{"compound": "intermetallic TiNiIrGa", "space_group": "F-43m", "method": "DFT (r2SCAN)", "net moment [μB/atom]": 0.00}
{"compound": "RbGaTe2", "space_group": "I-42d", "method": "HSE06+D3", "net moment [μB/atom]": 0.00}
{"compound": "lanthanum vanadium germanide (LaVGe3)", "space_group": "P6_3/mmc", "method": "DFT (r2SCAN)", "net moment [μB/atom]": 0.00}
{"compound": "intermetallic Li4MgTiGa2", "space_group": "P-4m2", "method": "DFT-PBEsol", "net moment [μB/atom]": 0.00}